Task: estimate the r²SCAN result for HfPtBa2O6 (space group #225) (at 300 K).
Answer: cubic-to-harmonic force ratio in percent at classical thermal displacements 14, four-phonon share of heat-carrying phonon scattering in per cent 5 and Wigner coherence term as a percentage of total κL 4

Q: What does r2SCAN+U give for AlMnSr2O5 (space group #46) (at 600 K)?
A: The cubic-to-harmonic force ratio in percent at classical thermal displacements is 22, the four-phonon share of heat-carrying phonon scattering in per cent is 23 and the Wigner coherence term as a percentage of total κL is 39.

Q: What does r2SCAN+rVV10 give for ZrHf3S8 (space group #166) (at 300 K)?
A: The cubic-to-harmonic force ratio in percent at classical thermal displacements is 17, the four-phonon share of heat-carrying phonon scattering in per cent is 7 and the Wigner coherence term as a percentage of total κL is 2.

Q: What does r2SCAN+U give for VSc2MnO6 (space group #1) (at 600 K)?
A: The cubic-to-harmonic force ratio in percent at classical thermal displacements is 23, the four-phonon share of heat-carrying phonon scattering in per cent is 9 and the Wigner coherence term as a percentage of total κL is 20.

Q: What does r2SCAN+rVV10 give for IrS4 (space group #14) (at 600 K)?
A: The cubic-to-harmonic force ratio in percent at classical thermal displacements is 21, the four-phonon share of heat-carrying phonon scattering in per cent is 7 and the Wigner coherence term as a percentage of total κL is 2.

Task: estimate the r²SCAN result for VCsN2 (space group #227) (at 300 K).
Answer: cubic-to-harmonic force ratio in percent at classical thermal displacements 15, four-phonon share of heat-carrying phonon scattering in per cent 17 and Wigner coherence term as a percentage of total κL 15

Q: What does r2SCAN+rVV10 give for Sc2CF2 (space group P-3m1) (at 300 K)?
A: The cubic-to-harmonic force ratio in percent at classical thermal displacements is 15, the four-phonon share of heat-carrying phonon scattering in per cent is 5 and the Wigner coherence term as a percentage of total κL is 3.

Task: estimate the r²SCAN result for MgLa6Ge2S14 (space group #143) (at 600 K).
Answer: cubic-to-harmonic force ratio in percent at classical thermal displacements 24, four-phonon share of heat-carrying phonon scattering in per cent 6 and Wigner coherence term as a percentage of total κL 23

Q: What does r²SCAN give for IrAlBiO6 (space group #163) (at 300 K)?
A: The cubic-to-harmonic force ratio in percent at classical thermal displacements is 14, the four-phonon share of heat-carrying phonon scattering in per cent is 8 and the Wigner coherence term as a percentage of total κL is 7.

Q: What does r²SCAN give for Sc2MnSe4 (space group #12) (at 300 K)?
A: The cubic-to-harmonic force ratio in percent at classical thermal displacements is 19, the four-phonon share of heat-carrying phonon scattering in per cent is 8 and the Wigner coherence term as a percentage of total κL is 6.

Task: estimate the r²SCAN result for CuO (space group #87) (at 300 K).
Answer: cubic-to-harmonic force ratio in percent at classical thermal displacements 20, four-phonon share of heat-carrying phonon scattering in per cent 8 and Wigner coherence term as a percentage of total κL 1

Q: What does r²SCAN give for AlNa3P2 (space group #72) (at 300 K)?
A: The cubic-to-harmonic force ratio in percent at classical thermal displacements is 22, the four-phonon share of heat-carrying phonon scattering in per cent is 19 and the Wigner coherence term as a percentage of total κL is 22.